Simulation summary

r²SCAN predicts that CaGeRu2Si in P4/nmm, no. 129 has a net moment per formula unit of 0.00 μB.
PBEsol gives Al3Fe2Mn in P4/mmm, no. 123 a net moment per formula unit of 3.12 μB.
AM05 predicts that filled skutterudite P12PrRu4 (remark: 4f moments left out) has a net moment per formula unit of 0.00 μB.
r²SCAN+rVV10 predicts that K2GaAlTe4 in I-42m has a net moment per formula unit of 0.00 μB.
r²SCAN gives Be2GaGe2N5 in P21 a net moment per formula unit of 0.00 μB.
r²SCAN predicts that AlK5S4 in I-4, no. 82 has a net moment per formula unit of 0.00 μB.
r²SCAN+rVV10 predicts that two-layer pseudowollastonite (CaSiO3) in C2/c has a net moment per formula unit of 0.00 μB.
r²SCAN+rVV10 gives Si5O(AsO4)6 in R-3 a net moment per formula unit of 0.00 μB.
PBEsol predicts that Cu5NiO8 in R-3m, no. 166 has a net moment per formula unit of 0.00 μB.
r²SCAN predicts that Na3FeV2O8 in P-3 has a net moment per formula unit of 0.00 μB.
r²SCAN gives Ge3PuY3 in R3c, no. 161 a net moment per formula unit of 0.00 μB.
r²SCAN predicts that HfSiY2 in Cm, no. 8 has a net moment per formula unit of 0.00 μB.
r²SCAN+rVV10 gives barium hexafluorophosphate in P-4m2, no. 115 a net moment per formula unit of 0.00 μB.
BEEF-vdW gives CoPt3 in I4/mmm, no. 139 a net moment per formula unit of 2.89 μB.
r²SCAN gives Cr4GaPdS8 in F-43m, no. 216 (remark: another spin order may be lower) a net moment per formula unit of 11.03 μB.
r²SCAN predicts that Cr7Ho8MoO32 in I222, no. 23 (remark: 4f moments left out) has a net moment per formula unit of 8.00 μB.
r²SCAN+rVV10 predicts that Ni3Rb2Se4 in Fmmm, no. 69 has a net moment per formula unit of 0.00 μB.
PBEsol predicts that sodium thioantimonate(III) in R3m, no. 160 has a net moment per formula unit of 0.00 μB.
PBEsol predicts that CaSi4U in Pmma, no. 51 (remark: not the ground state) has a net moment per formula unit of 1.36 μB.
r²SCAN+rVV10 predicts that As2GaInP2SnZn in P1, no. 1 has a net moment per formula unit of 0.00 μB.
PBE+U predicts that F7K2NiV in Imma, no. 74 (remark: another spin order may be lower) has a net moment per formula unit of 4.00 μB.
BEEF-vdW gives distorted rutile molybdenum(IV) oxide a net moment per formula unit of 0.00 μB.
PBEsol predicts that ClCs3O in I4/mcm, no. 140 has a net moment per formula unit of 0.00 μB.
PBE gives CGeTa3 in I4/mcm, no. 140 a net moment per formula unit of 0.00 μB.
HSE06+D3 gives CCl2ScY in P3m1, no. 156 a net moment per formula unit of 0.00 μB.
rev-vdW-DF2 gives CCoLu in P42/mmc, no. 131 a net moment per formula unit of 0.38 μB.
r²SCAN+rVV10 predicts that Bi2Pb2STe4 in P-3m1, no. 164 has a net moment per formula unit of 0.00 μB.
PBE+U gives AgF6NiV in P321, no. 150 (remark: another spin order may be lower) a net moment per formula unit of 4.00 μB.
SCAN gives Bi2MnP2Ru in Pm, no. 6 (remark: another spin order may be lower) a net moment per formula unit of 3.49 μB.
r²SCAN+U gives KAgNiF5 in Pmmm a net moment per formula unit of 0.00 μB.
r²SCAN+rVV10 gives K2Ti2O5·2H2O in C2/m, no. 12 a net moment per formula unit of 0.00 μB.
HSE06 gives AlBaHSn in P3m1, no. 156 a net moment per formula unit of 0.00 μB.